WMnIr6 in P4/mmm | r2SCAN meta-GGA (remark: metallic, and in good metals electrons carry most of the heat) | bulk modulus divided by modulus of rigidity 1.57 | longitudinal sound velocity v_L 5.49 km/s | shear-wave speed c_s 3.22 km/s | average elastic wave velocity v_m 3.57 km/s | characteristic Debye temperature Θ 439 K | minimum lattice thermal conductivity 1.1 W/mK
Cs2GeCl4 in I4/mmm | HSE06 hybrid DFT | calculated direct gap E_g^dir 2.13 eV | calculated band gap with SOC 2.08 eV
Cd3STe2 in Imm2, (001) biaxial strain, ε = -1% | HSE06 hybrid DFT | unit cell dimension a 4.433 angstrom | lattice parameter b 13.33 angstrom | c-axis length 6.398 angstrom | ρ_calc 5.485 g/cc | average nearest-neighbor distance 2.646 angstrom | shortest Te–neighbor distance in the first coordination shell 2.814 angstrom
intermetallic Zr3Ni6Ga2 in Im-3m | r2SCAN meta-GGA | Re(ε) at 633 nm -10 | imaginary part of the relative permittivity at 633 nm 31